Simulation summary

We ran GGA-PBEsol on Ga2AsSb in Pmm2 and found that its conventional cell volume (12 atoms) is 306.3 Å³ and its volume per atom is 25.52 Å³.
When Co4Ga3Ge (cobalt gallium germanide) in R3 is calculated with r²SCAN, the unit cell volume (hexagonal axes) is 292.3 Å³ and the number of formula units Z is 3.
When InGaPAs in Pm is calculated with PET-MAD-S 1.6 (machine-learned potential), the unit cell volume is 290.1 Å³ and the number of formula units Z is 3.
We ran r²SCAN on K3Ag2O4 (potassium silver oxide) in Cmcm and found that its volume of the unit cell (Z = 4) is 672.1 Å³.
We ran PET-OMat-S (machine-learned potential) on SrMnSbF in P4/nmm (remark: doubtful: it relaxed to a cell whose proportions differ from the given one's by over 8%) and found that its volume of the unit cell (Z = 2) is 191.0 Å³ and its volume per atom is 23.87 Å³.
When Fe5O8 (iron oxide) in C2/m is calculated with r²SCAN+U, the cell volume (26 atoms) is 285.2 Å³ and the volume per atom is 10.97 Å³.
When HfNb2C3 (hafnium niobium carbide) in P-3m1 is calculated with r²SCAN, the conventional cell volume (Z = 2) is 163.7 Å³.
When the Hf-Ti-Mo-Pt compound HfTi3Mo2Pt2 in I4mm is calculated with HSE, the volume of the conventional unit cell is 258.8 Å³, the number of atoms in the cell is 16 and the volume per atom is 16.17 Å³.
When Ra6Bi2O11 (radium bismuth oxide) in C2/c is calculated with r²SCAN, the unit cell volume (Z = 4) is 1508 Å³ and the volume per atom is 19.84 Å³.
We ran r²SCAN on Sr2Sc2(B2O5)(BO3)2 in P-1 and found that its unit-cell volume is 220.6 Å³, its number of atoms in the cell is 19 and its volume per atom is 11.61 Å³.
When MnFeSi4 in P4/mmm is calculated with GGA-PBEsol, the conventional cell volume is 74.53 Å³ and the number of formula units Z is 1.
When Ba5SrS5O in Cm is calculated with r²SCAN, the cell volume is 728.2 Å³ and the number of atoms in the cell is 24.